[HSE06+D3(BJ)] HfVSnS6 (space group R3, rhombohedral): unit cell volume (hexagonal axes, Z = 3) = 537.6 Å³, volume per atom = 19.91 Å³
[DFT (PBEsol)] La5Pb2O12 (space group C2/m, monoclinic): unit cell volume (Z = 2) = 613.6 Å³, volume per atom = 16.15 Å³
[PBE+U] K4MgNi3F12 (space group Im-3m): unit cell volume = 535.2 Å³, number of atoms in the cell = 40, volume per atom = 13.38 Å³
[DFT (PBE)] ZnTe: unit cell volume = 235.7 Å³, number of formula units Z = 4, volume per atom = 29.46 Å³
[r2SCAN meta-GGA] K2CuVS4 (space group Fddd, orthorhombic): unit cell volume (64 atoms) = 1592 Å³
[vdW-DF-cx] In4Se3 (space group Pnnm, orthorhombic): unit cell volume (Z = 4) = 762.4 Å³, volume per atom = 27.23 Å³
[revPBE] rock-salt ZrN (space group Fm-3m): unit cell volume (Z = 4) = 97.86 Å³, volume per atom = 12.23 Å³
[MACE-MPA-0 (machine-learned potential)] Pb2TiNbO6 (space group P4/mmm): unit cell volume = 132.9 Å³, number of atoms in the cell = 10
[PET-OMat-S (machine-learned potential)] H4CuO2Cl2 (space group C2/m, monoclinic) (remark: not the ground state): unit cell volume (18 atoms) = 244.8 Å³
[r2SCAN meta-GGA] Pd4Au4In (space group I4/mmm, tetragonal): unit cell volume (18 atoms) = 298.1 Å³, volume per atom = 16.56 Å³
[DFT (PBEsol)] 3R-ScAgO2: unit cell volume (hexagonal axes) = 162.9 Å³, number of atoms in the cell = 12, volume per atom = 13.58 Å³
[DFT (PBEsol)] K2PtP2 (space group Cmcm, orthorhombic): unit cell volume = 516.1 Å³, number of formula units Z = 4
[HSE12s] MnGaGe (space group Fmmm) (remark: doubtful): unit cell volume = 440.0 Å³, number of atoms in the cell = 24
[DFT-LDA] alpha-Sn (space group Fd-3m, cubic): unit cell volume (8 atoms) = 274.4 Å³, volume per atom = 34.30 Å³
[HISS] V3PdCu (space group Fmm2): unit cell volume (20 atoms) = 260.1 Å³
[DFT (PBEsol)] In2GaAl2P5 (space group R3m, rhombohedral): unit cell volume (hexagonal axes) = 668.3 Å³, number of formula units Z = 3
[r2SCAN meta-GGA] BeCdHg3Te5 (space group P1, triclinic): unit cell volume (Z = 1) = 323.1 Å³
[r2SCAN meta-GGA] In4BrClI2 (space group Cm, monoclinic): unit cell volume (16 atoms) = 556.7 Å³, volume per atom = 34.80 Å³
[r2SCAN meta-GGA] CeRh4B4 (space group P42/nmc): unit cell volume = 213.3 Å³, number of formula units Z = 2
[DFT (PBEsol)] B2 ScCd (space group Pm-3m): unit cell volume (Z = 1) = 42.14 Å³
[r2SCAN+U] Mn2InSbO6 (space group P-1): unit cell volume = 251.2 Å³, number of atoms in the cell = 20
[r2SCAN meta-GGA] PtPd2Zn6 (space group C2/m, monoclinic): unit cell volume = 252.2 Å³, number of formula units Z = 2
[DFT (PBEsol)] Sr3Bi2 (space group P-3m1, trigonal): unit cell volume (5 atoms) = 196.0 Å³
[r2SCAN+U] ZnNi4O8 (space group C2/m, monoclinic): unit cell volume = 267.8 Å³, number of formula units Z = 2